## CI4 [I-42m]
rVV10 results
unit cell volume: 362.8 Å³
number of atoms in the cell: 10
volume per atom: 36.28 Å³

## RbYCl3 [P6_3/mmc]
r²SCAN+rVV10 results
unit cell volume: 290.6 Å³
number of atoms in the cell: 10

## Sc2In2AlN5 [R3m]
HSE06 results
unit cell volume (hexagonal axes, 30 atoms): 335.0 Å³
volume per atom: 11.17 Å³

## Li2C2O4·8H2O [P-1]
r²SCAN+rVV10 results
cell volume V (32 atoms): 232.0 Å³
volume per atom: 7.250 Å³

## W3Rh [Pm-3n]
HSE06 results
unit cell volume: 122.3 Å³
number of atoms in the cell: 8

## Al4SiS8 [I-4m2]
r²SCAN results
cell volume V: 604.8 Å³
number of formula units Z: 2

## Tl2Mn3Br8 [C2/m]
r²SCAN+U+rVV10 results
volume of the conventional unit cell (26 atoms): 820.6 Å³

## K2AcBiTe4 [P2/m]
revPBE0 results
cell volume V: 324.0 Å³
number of formula units Z: 1

## AuAlSn [C2/m]
r²SCAN results
volume of the conventional unit cell: 247.7 Å³
number of formula units Z: 4

## Cu2GeO3 [Cc]
MACE-MPA-0+D3(BJ) (machine-learned potential) results
conventional cell volume: 297.1 Å³
number of atoms in the cell: 24

## Fe7CoN [I-4m2]
r²SCAN results
unit cell volume (Z = 2): 201.2 Å³
volume per atom: 11.18 Å³

## 2H-SiC [P6_3mc]
GGA-PBE results
unit cell volume: 41.98 Å³
number of atoms in the cell: 4

## Ni2CuAl4 [R-3m]
MACE-MPA-0 (machine-learned potential) results
unit-cell volume (hexagonal axes, Z = 3): 321.5 Å³

## Hg2CdTe3 [Cc]
r²SCAN+rVV10 results
unit cell volume (Z = 4): 832.6 Å³

## TaNbRu2Co4 [Pmm2]
MACE-MPA-0 (machine-learned potential) results
unit cell volume (8 atoms): 105.1 Å³

## SrZnO2 [Cmcm]
r²SCAN+rVV10 results
cell volume V (Z = 4): 217.7 Å³
volume per atom: 13.61 Å³

## WPd3Rh5 [Imm2]
HSE06 results
unit cell volume (Z = 2): 252.8 Å³

## C15 ZrMo2
GGA-PBEsol results
volume of the conventional unit cell: 427.0 Å³
number of formula units Z: 8
volume per atom: 17.79 Å³

## GeMoO5 [P4/n]
r²SCAN results
unit cell volume: 174.3 Å³
number of atoms in the cell: 14

## GaMo3Te3 [P6_3/m]
r²SCAN+rVV10 results
unit cell volume (14 atoms): 336.8 Å³

## Ag4CdHgSn2S4Se4 [P1]
PET-MAD-S 1.6+D3(BJ) (machine-learned potential) results
conventional cell volume: 411.4 Å³
number of formula units Z: 1

## Ta3NbPt5 [Imm2]
r²SCAN results
cell volume: 293.6 Å³
number of atoms in the cell: 18
volume per atom: 16.31 Å³

## AgCuCl2 [P3m1]
LDA results
volume of the unit cell (Z = 1): 80.56 Å³
volume per atom: 20.14 Å³

## scheelite-type NdAsO4
GGA-PBEsol results
unit cell volume (Z = 4): 297.6 Å³

## Ga3As2P [I-4m2]
GGA-PBE results
unit cell volume (Z = 2): 272.5 Å³
volume per atom: 22.71 Å³

## half-Heusler NbRuSb [F-43m]
r²SCAN results
volume of the conventional unit cell: 233.9 Å³
number of atoms in the cell: 12

## B2 ScMg [Pm-3m]
r²SCAN results
cell volume V: 46.48 Å³
number of atoms in the cell: 2

## In2AlAs3 [I-4m2]
PET-OMat-S (machine-learned potential) results
cell volume (Z = 2): 329.1 Å³
volume per atom: 27.43 Å³

## BP [P63/mmc]
GFN1-xTB (tight binding) results
unit cell volume: 62.90 Å³
number of formula units Z: 2

## Ti4GaC2Se [P-6m2]
r²SCAN results
cell volume V: 108.4 Å³
number of atoms in the cell: 8

## La3SnC2 [I4/mmm]
GGA-PBEsol results
volume of the conventional unit cell: 285.0 Å³
number of formula units Z: 2

## Mg4Pt3AuSb4 [P-43m]
GGA-PBEsol results
conventional cell volume (12 atoms): 252.2 Å³